crystal  symmetry  system  method  mean lattice thermal conductivity at 300 K [W/(m K)]  lattice thermal conductivity across the c axis at 300 K [W/(m K)]  lattice thermal conductivity along the c axis at 300 K [W/(m K)]  mean lattice thermal conductivity at 300 K with a single isotope of each element [W/(m K)]
BiOSe  I4/mmm, #139  ε_[001] = +2%, uniaxial  PET-OMat-S (machine-learned potential)  1.946  2.350  1.135  1.955